Calculated properties

GdAlO₃(110) covered by Ti₃AlC₂(0001) by r²SCAN+rVV10 with HSE06 band edges (remark: this method failed a lab check: a barrier's change between two metals on one substrate; 4f levels left out) -> Schottky barrier to the conduction band 2.74 eV, Schottky barrier to the valence band 4.10 eV
MgB₉N(0001) covered by Al(111) by r²SCAN+rVV10 with HSE06 band edges (remark: this method failed a lab check: a barrier's change between two metals on one substrate) -> Schottky barrier to the conduction band 0.776 eV, Schottky barrier to the valence band 1.58 eV
RbN₃(112) covered by Au(100) by r²SCAN+rVV10 with HSE06 band edges (remark: this method failed a lab check: a barrier's change between two metals on one substrate) -> Schottky barrier to the conduction band 3.64 eV, Schottky barrier to the valence band 1.92 eV
Fd-3m SrPd2(100) on Cmce Bi2TeO6(010) by r²SCAN+rVV10 with HSE06 band edges (remark: this method failed a lab check: a barrier's change between two metals on one substrate) -> Schottky barrier to the conduction band 0.509 eV, Schottky barrier to the valence band 2.46 eV
HgCdTe₂(001) [zincblende (100)] covered by Cu(100) by r²SCAN+rVV10 with HSE06 band edges (remark: this method failed a lab check: a barrier's change between two metals on one substrate) -> Schottky barrier to the conduction band -0.258 eV, Schottky barrier to the valence band 0.691 eV
single-layer phosphorene supported on NbS₂ by r²SCAN+rVV10 with HSE06 band edges (remark: this method failed a lab check: a barrier's change between two contacts, against spectra) -> Schottky barrier to the conduction band 1.37 eV, Schottky barrier to the valence band 0.150 eV
RuAs₂(101) covered by VRh₃(100), coincidence cell 2 by r²SCAN+rVV10 with HSE06 band edges (remark: this method failed a lab check: a barrier's change between two metals on one substrate) -> Schottky barrier to the conduction band 0.337 eV, Schottky barrier to the valence band 0.661 eV
HfSi on a Si(100) substrate, with P segregation by r²SCAN with HSE06 band edges (remark: this method failed its lab check) -> Schottky barrier to the conduction band 0.36 eV, Schottky barrier to the valence band 0.76 eV
cubic ZrO₂(111) covered by LaZn₅(0001) by r²SCAN+rVV10 with HSE06 band edges (remark: this method failed a lab check: a barrier's change between two metals on one substrate) -> Schottky barrier to the conduction band 0.52 eV, Schottky barrier to the valence band 4.48 eV
SrO(100) covered by Ir₂Si(010) by r²SCAN+rVV10 with HSE06 band edges (remark: this method failed a lab check: a barrier's change between two metals on one substrate) -> Schottky barrier to the conduction band 2.07 eV, Schottky barrier to the valence band 2.70 eV
Lu₅Si₃ on a Si(100) substrate, with Li segregation by r²SCAN with HSE06 band edges (remark: this method failed its lab check) -> Schottky barrier to the conduction band 0.20 eV, Schottky barrier to the valence band 0.92 eV
YOF(0001) covered by ZrGe₂(010) by r²SCAN+rVV10 with HSE06 band edges (remark: this method failed a lab check: a barrier's change between two metals on one substrate) -> Schottky barrier to the conduction band 1.82 eV, Schottky barrier to the valence band 4.84 eV